MoGaMgO<sub>4</sub> (Imma) by r²SCAN+U → isochoric heat capacity (50 K) 10.5 J/(mol K), isochoric heat capacity (100 K) 41.3 J/(mol K), isochoric heat capacity (200 K) 97.3 J/(mol K), isochoric heat capacity (298 K) 129.5 J/(mol K), isochoric heat capacity (600 K) 161.0 J/(mol K), isochoric heat capacity (1000 K) 169.4 J/(mol K)
V12Ga3Ge (Pmmm) by r²SCAN → energy above hull 37 meV/atom, cohesive energy 4.55 eV/atom, states at Fermi level 1.08 per eV per atom, unenhanced Sommerfeld coefficient 40.8 mJ/(mol K²), density 6.91 g/cm³
NH<sub>4</sub>LiPO<sub>3</sub>F (lithium ammonium monofluorophosphate) (P2<sub>1</sub>/c) by r²SCAN+rVV10 → vibrational entropy (50 K) 11 J/(mol K), vibrational entropy (100 K) 37 J/(mol K), vibrational entropy (200 K) 94 J/(mol K), vibrational entropy (298 K) 143 J/(mol K), vibrational entropy (600 K) 260 J/(mol K), vibrational entropy (1000 K) 366 J/(mol K)
CoW (Pmma) by PBEsol+DMFT → electronic heat capacity coefficient γ 4.626 mJ/(mol K²)
TiZrCa<sub>2</sub>Ge<sub>2</sub>O<sub>10</sub> (P-1) by r²SCAN → vibrational entropy (50 K) 16 J/(mol K), vibrational entropy (100 K) 70 J/(mol K), vibrational entropy (200 K) 195 J/(mol K), vibrational entropy (298 K) 304 J/(mol K), vibrational entropy (600 K) 539 J/(mol K), vibrational entropy (1000 K) 733 J/(mol K)
ScHf3Zr4N8 (R-3m) by r²SCAN → energy above hull 31 meV/atom, cohesive energy 7.23 eV/atom, states at Fermi level 0.31 per eV per atom, unenhanced Sommerfeld coefficient 11.5 mJ/(mol K²), density 9.31 g/cm³, formation energy with spin-orbit coupling -1.971 eV/atom
Ga<sub>4</sub>Pd<sub>7</sub>Ca<sub>3</sub> (C2/m) by r²SCAN → energy above hull 37 meV/atom, cohesive energy 4.09 eV/atom, states at Fermi level 0.27 per eV per atom, unenhanced Sommerfeld coefficient 8.8 mJ/(mol K²), density 7.58 g/cm³
RhPdMnO<sub>6</sub> (P-31c) by r²SCAN → energy above hull 158 meV/atom, cohesive energy 4.29 eV/atom, states at Fermi level 0.29 per eV per atom, unenhanced Sommerfeld coefficient 6.21 mJ/(mol K²), density 6.75 g/cm³